Simulation summary

Formula	Method	Remark	Result
interface between a-Ge0.6Ba0.4O1.6 and 4H-SiC	r²SCAN with hybrid band edges	a learned potential made the glass	valence-band edge of the semiconductor above that of the insulator 2.583 eV
Ir3Zr on amorphous Al2O3	r²SCAN with HSE06 band edges	a learned potential made the glass; doubtful	φBp 4.02 eV